Within DFT-PBE, rock-salt ZrN [Fm-3m] is found to have a cell volume (Z = 4) of 97.04 Å³. the mercury iodide HgI [R3m] was studied in HSE06+D3, where its cell volume (hexagonal axes) equals 426.8 Å³ and its number of atoms in the cell equals 12. RbCrSe2 [R3m] was studied in DFT (r2SCAN), where its cell volume (hexagonal axes) equals 321.4 Å³, its number of atoms in the cell equals 12 and its volume per atom equals 26.79 Å³. Within DFT (r2SCAN), intermetallic BaMgAu2Ga [I-4m2] is found to have a cell volume (10 atoms) of 240.2 Å³. Within TM, SeO3 [P6_322] is found to have a cell volume of 74.33 Å³ and a number of atoms in the cell of 8. Within DFT-PBEsol, intermetallic MgCuGa [P-62m] is found to have a cell volume (9 atoms) of 142.4 Å³. the cesium tungsten bromide Cs2WBr6 [Fm-3m] was studied in DFT (r2SCAN), where its cell volume (Z = 4) equals 1248 Å³. Within PBE+D3, intermetallic Zr5Pb3 [P6_3/mcm] is found to have a cell volume (16 atoms) of 367.5 Å³. C34H31NO2 [P1] was studied in r2SCAN+rVV10, where its cell volume equals 597.0 Å³, its number of atoms in the cell equals 68 and its volume per atom equals 8.780 Å³. Within DFT (r2SCAN), the zirconium tungsten carbide Zr2W3C5 [P6_3/mmc] is found to have a cell volume (Z = 2) of 223.2 Å³. Within DFT (r2SCAN), CaSO4 [F-43m] is found to have a cell volume (24 atoms) of 610.1 Å³. Ba2AuBi [Fm-3m] was studied in r2SCAN+rVV10, where its cell volume equals 567.4 Å³, its number of formula units Z equals 4 and its volume per atom equals 35.46 Å³. Ag2HgSnS2Se2 [Fmm2] was studied in rVV10, where its cell volume equals 881.3 Å³ and its number of formula units Z equals 4. Within r2SCAN+rVV10, Cu2MoSe4 [I-42m] is found to have a cell volume of 324.8 Å³ and a number of atoms in the cell of 14. the indium tin selenide In2SnSe [I-42d] was studied in DFT (r2SCAN), where its cell volume equals 530.2 Å³ and its number of formula units Z equals 4. SrNiTeO6 [P312] was studied in r2SCAN+rVV10, where its cell volume equals 117.4 Å³ and its number of formula units Z equals 1. Within DFT-PBEsol, Rb2TeF4Br2 [I4/mmm] is found to have a cell volume (Z = 2) of 495.7 Å³. Ge3ZnO4 [Pm] was studied in DFT (LDA), where its cell volume (8 atoms) equals 111.6 Å³. the potassium indium oxide KInO2 [I-42d] was studied in DFT (r2SCAN), where its cell volume equals 285.8 Å³ and its number of atoms in the cell equals 16. the sodium technetium oxide NaTcO4 [P4/nbm] was studied in DFT (r2SCAN), where its cell volume equals 198.0 Å³, its number of formula units Z equals 2 and its volume per atom equals 16.50 Å³. Within hybrid DFT (HSE06), the francium rubidium selenide FrRb3Se2 [P-4m2] is found to have a cell volume of 277.5 Å³, a number of formula units Z of 1 and a volume per atom of 46.24 Å³. Within DFT-PBEsol, the cobalt germanide CoGe [Pm-3m] is found to have a cell volume (Z = 1) of 23.92 Å³ and a volume per atom of 11.96 Å³. Sc4PS3 [Pm-3m] was studied in PET-OMAD-S (machine-learned potential), where its cell volume equals 138.4 Å³, its number of atoms in the cell equals 8 and its volume per atom equals 17.30 Å³. Ca2MgTeO6 [P21/c] was studied in DFT (r2SCAN), where its cell volume (Z = 2) equals 233.4 Å³ and its volume per atom equals 11.67 Å³. Within PET-OMAD-S+D3(BJ) (machine-learned potential), the barium sodium sulfide BaNa2S2 [P-3m1] is found to have a cell volume of 126.3 Å³, a number of atoms in the cell of 5 and a volume per atom of 25.27 Å³. Within r2SCAN+rVV10, Ag2CdSnSeS3 [Cm] is found to have a cell volume (16 atoms) of 398.9 Å³ and a volume per atom of 24.93 Å³. the cadmium lead telluride CdPbTe2 [P-4m2] was studied in DFT-PBEsol, where its cell volume equals 160.6 Å³ and its number of atoms in the cell equals 4. the magnesium zinc oxide Mg5Zn2O7 [C2/m] was studied in hybrid DFT (HSE06), where its cell volume (Z = 2) equals 263.5 Å³ and its volume per atom equals 9.410 Å³. Within hybrid DFT (HSE06), the copper nickel oxide Cu3NiO5 [P-1] is found to have a cell volume (Z = 2) of 189.5 Å³. Within DFT (LDA), Mn [Im-3m] (remark: not the ground state; doubtful) is found to have a cell volume of 20.21 Å³ and a number of atoms in the cell of 2. Within r2SCAN+rVV10, Au3ScCl6 [R-3c] is found to have a cell volume (hexagonal axes, 60 atoms) of 1421 Å³. Within DFT-PBE, zinc-blende GaN [F-43m] is found to have a cell volume (8 atoms) of 94.14 Å³.